First-principles data

Compound, Symmetry, Case, Theory, Remark, Result
Rb2BiMg3F12, R-3m, -, HSE06, -, computed smallest direct gap 2.63 eV; bandgap calculated with spin–orbit coupling (SOC) 1.43 eV
Fe2CoGe, F-43m, "Bi substituting for Co, 1 in 8", r2SCAN, -, electronic DOS in a window of about ±0.4 eV centered on the Fermi energy 0.524 states/eV per atom; near-E_F spin polarization -32.42 %; net spin magnetic moment per cell 48.79 μ_B; largest local spin magnetic moment μ_spin 2.985 μ_B
Cu2ZnSnSe3S, No. 8, at 300 K, r2SCAN, -, phonon frequency at which cumulative κ_lat reaches 50% of the total 29 cm⁻¹; phonon frequency at which cumulative κ_lat reaches 90% of the total 68 cm⁻¹
Ag2SiS3, No. 14, -, PBEsol, -, static dielectric constant ε_0 10.9
CaMg10Ag2, No. 69, -, r2SCAN, -, interband part of Im ε(ω) at a photon energy of 0.5 eV 138; interband part of Im ε(ω) at a photon energy of 0.75 eV 65; interband part of Im ε(ω) at a photon energy of 1 eV 34; interband part of Im ε(ω) at a photon energy of 1.25 eV 26; interband part of Im ε(ω) at a photon energy of 1.5 eV 20; interband part of Im ε(ω) at a photon energy of 2 eV 14
Zr2Nb2Au, I4/mmm, -, r2SCAN, -, ρλ product along the least favorable axis 17.9 ×10⁻¹⁶ Ω m²
Sc5CuAl4, No. 123, -, r2SCAN, -, real part ε_1 of the complex permittivity for 633 nm light -0.70; absorptive part ε_2 of the complex permittivity for 633 nm light 21
VSCl, No. 12, -, r²SCAN+U+rVV10, -, compression modulus 34 GPa
Bi4CoFe3O12, No. 1, -, r2SCAN, -, mean combined spin moment of each Co atom and the polarization it induces 3.65 μ_B
NiPtSn2, P-3m1, -, PBEsol, -, Debye temperature from elastic constants 273.4 K
NaIn3F6, No. 225, -, HSE06, -, computed smallest direct gap 4.06 eV; bandgap calculated with spin–orbit coupling (SOC) 4.04 eV
Ba2Cu2S3, C2/m, -, r²SCAN + spin-orbit coupling, "The undoped crystal's own electrons and holes change the coefficient by 10 μV/K or more up to 10¹⁸ per cm³ at 600 K and up to 10¹⁹ at 900 K, and the second set's often at heavier doping and lower temperature too. Those values, of which some even have their sign reversed, hang on the gap, and on giving electrons and holes the same relaxation time. r2SCAN usually makes a gap too narrow. HSE06 gives these bands a gap of 1.49 eV", "undoped electrical conductivity over relaxation time along the best-conducting direction at 600 K 0.012 ×10¹⁸ per Ω m s; undoped electrical conductivity over relaxation time along the best-conducting direction at 900 K 0.21 ×10¹⁸ per Ω m s; σ_2/τ (undoped, 600 K) 0.0098 ×10¹⁸ per Ω m s; σ_2/τ (undoped, 900 K) 0.17 ×10¹⁸ per Ω m s; undoped electrical conductivity over relaxation time along the third principal axis at 600 K 0.0083 ×10¹⁸ per Ω m s; undoped electrical conductivity over relaxation time along the third principal axis at 900 K 0.13 ×10¹⁸ per Ω m s"